Calculated properties

Q: What does r²SCAN + spin-orbit coupling give for free carriers (electrons) in GeSiS3 (P21/c)?
A: The highest power factor normalised by the relaxation time at 300 K is 3.1 ×10¹⁰ W/(m K² s), the highest power factor normalised by the relaxation time at 600 K is 8.9 ×10¹⁰ W/(m K² s) and the highest power factor normalised by the relaxation time at 900 K is 15 ×10¹⁰ W/(m K² s).

Task: estimate the r²SCAN + spin-orbit coupling result for holes in BaGa(BO3)F2 (P63/m).
Answer: highest power factor normalised by the relaxation time at 300 K 23 ×10¹⁰ W/(m K² s), highest power factor normalised by the relaxation time at 600 K 29 ×10¹⁰ W/(m K² s) and highest power factor normalised by the relaxation time at 900 K 29 ×10¹⁰ W/(m K² s)

Task: estimate the r²SCAN + spin-orbit coupling result for holes in PdGeO4 (C2/m).
Answer: highest power factor normalised by the relaxation time at 300 K 16 ×10¹⁰ W/(m K² s), highest power factor normalised by the relaxation time at 600 K 34 ×10¹⁰ W/(m K² s) and highest power factor normalised by the relaxation time at 900 K 46 ×10¹⁰ W/(m K² s)

Q: What does HSE06 + spin-orbit coupling give for free carriers (electrons) in Ca3AsBr3 (Pm-3m)?
A: The highest power factor normalised by the relaxation time at 300 K is 11 ×10¹⁰ W/(m K² s), the highest power factor normalised by the relaxation time at 600 K is 32 ×10¹⁰ W/(m K² s) and the highest power factor normalised by the relaxation time at 900 K is 58 ×10¹⁰ W/(m K² s).